{"compound": "monoclinic Pt2AgGe4", "space_group": "C2/m", "method": "r2SCAN", "electric field gradient V_zz at Ag [×10²¹ V/m²]": -10.9, "Ag-site field-gradient asymmetry parameter": 0.04}
{"compound": "trigonal Y2CClF", "space_group": "P3m1", "method": "r2SCAN+rVV10", "electric field gradient V_zz at F [×10²¹ V/m²]": -3.09, "F-site field-gradient asymmetry parameter": 0.00}
{"compound": "NdScSi", "space_group": "I4/mmm", "method": "r2SCAN", "electric field gradient V_zz at Sc [×10²¹ V/m²]": 1.84, "Sc-site field-gradient asymmetry parameter": 0.70, "Sc NQCC (absolute value) [MHz]": 9.80, "highest ν_NQR(Sc) [MHz]": 1.99, "electric field gradient V_zz at Si [×10²¹ V/m²]": -0.31, "Si-site field-gradient asymmetry parameter": 0.00}
{"compound": "HfTi3P4", "space_group": "P3m1", "method": "r2SCAN", "electric field gradient V_zz at Hf [×10²¹ V/m²]": -7.08, "Hf-site field-gradient asymmetry parameter": 0.00, "Hf NQCC (absolute value) [MHz]": 577, "highest ν_NQR(Hf) [MHz]": 124}